First-principles data

Compound & Symmetry & Method & Remark & Result \\
\hline
Cd4ZnSTe4 & Cm & r2SCAN & - & volume of the conventional unit cell 631.9 Å³; number of atoms in the cell 20 \\
CaB2C6 & P6/mmm & rev-vdW-DF2 & - & volume of the conventional unit cell (9 atoms) 102.7 Å³ \\
rhombohedral europium oxyfluoride & - & HISS & - & volume of the conventional unit cell (hexagonal axes, 18 atoms) 250.1 Å³ \\
V15Mo & Cmmm & r2SCAN & - & volume of the conventional unit cell 433.3 Å³; number of formula units Z 2 \\
HfZr3WC5 & R3m & PET-OMAD-S (machine-learned potential) & - & volume of the conventional unit cell (hexagonal axes) 360.1 Å³; number of atoms in the cell 30 \\
PtCuAl3 & P-3m1 & PBE & - & volume of the conventional unit cell (10 atoms) 158.0 Å³ \\
cadmium titanate (CdTiO3) & R3c & PBE+U & - & volume of the conventional unit cell (hexagonal axes, Z = 6) 348.6 Å³ \\
RbAgF2 & Pmmn & r2SCAN & - & volume of the conventional unit cell (8 atoms) 141.9 Å³; volume per atom 17.74 Å³ \\
strontium peroxide (SrO2) & Immm & HSE06 & - & volume of the conventional unit cell (6 atoms) 91.35 Å³ \\
boron thiophosphate (BPS4) & I222 & rev-vdW-DF2 & - & volume of the conventional unit cell (Z = 2) 258.5 Å³ \\
cubic Heusler Ni2MnGa & - & rVV10 & - & volume of the conventional unit cell (16 atoms) 197.6 Å³ \\
VWO4 & Pmc21 & r2SCAN+rVV10 & - & volume of the conventional unit cell 135.4 Å³; number of atoms in the cell 12; volume per atom 11.29 Å³ \\
La6P2Se3S & C2 & HSEsol & - & volume of the conventional unit cell 641.5 Å³; number of formula units Z 2 \\
Zn4N2BrI & R-3m & BEEF-vdW & - & volume of the conventional unit cell (hexagonal axes) 398.3 Å³; number of formula units Z 3; volume per atom 16.60 Å³ \\
MnAsSe4 & P-1 & rev-vdW-DF2 & - & volume of the conventional unit cell (6 atoms) 130.9 Å³ \\
willemite-II silicon nitride & - & PBEsol+D3 & - & volume of the conventional unit cell 268.8 Å³; number of atoms in the cell 28; volume per atom 9.602 Å³ \\
spinel sodium molybdate & - & PBEsol+U & - & volume of the conventional unit cell (56 atoms) 747.8 Å³ \\
CaY2O4 & Cmcm & MACE-MPA-0+D3(BJ) (machine-learned potential) & - & volume of the conventional unit cell (Z = 4) 396.4 Å³ \\
Ni5As2 & Ibam & r2SCAN+rVV10 & - & volume of the conventional unit cell (28 atoms) 323.3 Å³ \\
CaZn2Al2 & I4/mmm & r2SCAN+rVV10 & - & volume of the conventional unit cell (Z = 2) 188.2 Å³ \\
ordered Fe2Ga0.75Al0.25 & Immm & r2SCAN & - & volume of the conventional unit cell 297.8 Å³; number of atoms in the cell 24; volume per atom 12.41 Å³ \\
SrCaRhH6 & F-43m & PBEsol & - & volume of the conventional unit cell 393.8 Å³; number of formula units Z 4 \\
Ti2FeIr2PdZnGa & I2_12_12_1 & MACE-MPA-0 (machine-learned potential) & - & volume of the conventional unit cell (Z = 4) 452.4 Å³ \\
BaCaSr4In2O2 & I4/mmm & PBEsol & - & volume of the conventional unit cell 540.2 Å³; number of formula units Z 2 \\
normal spinel magnesium orthostannate & - & r2SCAN+D3(BJ)-ATM & - & volume of the conventional unit cell 625.4 Å³; number of formula units Z 8; volume per atom 11.17 Å³ \\
LaCdBiO & P4/nmm & r2SCAN & - & volume of the conventional unit cell 191.8 Å³; number of atoms in the cell 8; volume per atom 23.98 Å³ \\
Sc6BiAs2Se3 & C2/m & r2SCAN & - & volume of the conventional unit cell 518.2 Å³; number of formula units Z 2; volume per atom 21.59 Å³ \\
Sc4As3S & Cmmm & PBEsol & - & volume of the conventional unit cell (Z = 2) 306.2 Å³; volume per atom 19.14 Å³ \\
Cu2GaIn3 & P-4m2 & r2SCAN+rVV10 & - & volume of the conventional unit cell 116.0 Å³; number of formula units Z 1 \\
GaSe & C2/m & LDA & doubtful: it relaxed to a cell whose proportions differ from the given one's by over 8% & volume of the conventional unit cell (Z = 4) 186.2 Å³ \\
hafnium dichloride (HfCl2) & Fmm2 & HSE06+D3 & - & volume of the conventional unit cell (12 atoms) 252.6 Å³ \\
Zn15BeO16 & Cm & r2SCANh & - & volume of the conventional unit cell 727.0 Å³; number of formula units Z 2; volume per atom 11.36 Å³ \\